First-principles data

GGA-PBEsol run on AlInBeSe3S (P1) finished: unit-cell volume (Z = 1) = 159.8 Å³
GGA-PBEsol run on CsCl-type SrTe finished: cell volume V (2 atoms) = 64.70 Å³, volume per atom = 32.35 Å³
r2SCAN+U run on Fe2V3P6O24Te (P1) finished: unit cell volume = 443.5 Å³, number of formula units Z = 1, volume per atom = 12.32 Å³
r²SCAN run on TaCo4P3 (Imm2) finished: unit-cell volume (Z = 2) = 191.5 Å³, volume per atom = 11.97 Å³
GGA-PBE run on Sn3MoS8 (R-3m) finished: volume of the conventional unit cell (hexagonal axes) = 865.1 Å³, number of formula units Z = 3
rev-vdW-DF2 run on Cu2GeTe3 (Imm2) finished: cell volume = 325.7 Å³, number of formula units Z = 2, volume per atom = 27.14 Å³
GGA-PBE run on tetragonal U3Si finished: unit cell volume = 307.7 Å³, number of formula units Z = 4
PW91 run on GeSb2Te4 (I-4m2) finished: cell volume = 455.0 Å³, number of formula units Z = 2, volume per atom = 32.50 Å³
GGA-PBEsol run on SnNb2O6 (C2/c) finished: conventional cell volume = 460.6 Å³, number of formula units Z = 4
r²SCAN run on MnScGe (P4/nmm) (remark: doubtful) finished: unit cell volume = 107.1 Å³, number of formula units Z = 2, volume per atom = 17.86 Å³
GGA-PBEsol run on Hf2ZrN2 (R3m) finished: unit cell volume (hexagonal axes) = 206.4 Å³, number of atoms in the cell = 15, volume per atom = 13.76 Å³
RPBE run on Ni3PdGe2Si2 (Pm) finished: cell volume (Z = 1) = 113.2 Å³, volume per atom = 14.15 Å³
r²SCAN run on CoLuF5 (C2/c) finished: unit cell volume (Z = 4) = 396.7 Å³
PET-MAD-S 1.6 (machine-learned potential) run on BiAuAg2 (F-43m) finished: unit-cell volume = 329.8 Å³, number of atoms in the cell = 16, volume per atom = 20.61 Å³
GGA-PBE run on Cd2V5C3 (R-3m) finished: cell volume V (hexagonal axes) = 376.5 Å³, number of formula units Z = 3
PET-OMAD-S (machine-learned potential) run on antifluorite SnMg2 finished: unit cell volume = 305.9 Å³, number of atoms in the cell = 12
r²SCAN run on ZrSc2P3 (Pnma) finished: conventional cell volume = 446.9 Å³, number of atoms in the cell = 24
r²SCAN run on CuCa2Ge2 (C2/m) finished: unit-cell volume (Z = 4) = 424.0 Å³
GGA-PBEsol run on In12Sn5Te12 (I-43m) finished: volume of the unit cell = 2064 Å³, number of atoms in the cell = 58
GGA-PBE run on Mo2ZrN3 (C2/m) finished: cell volume V (Z = 4) = 258.3 Å³
PET-OMat-S (machine-learned potential) run on VTiGe2 (Cmmm) finished: volume of the conventional unit cell = 123.0 Å³, number of formula units Z = 2
rev-vdW-DF2 run on SiCl3 (R-3) finished: volume of the conventional unit cell (hexagonal axes) = 681.1 Å³, number of atoms in the cell = 24
GGA-PBE run on Ba2MnS3 (P-6) finished: unit cell volume = 220.5 Å³, number of formula units Z = 1, volume per atom = 36.74 Å³
DFT-LDA run on CdPbSSe (P3m1) finished: unit-cell volume (Z = 1) = 122.5 Å³, volume per atom = 30.62 Å³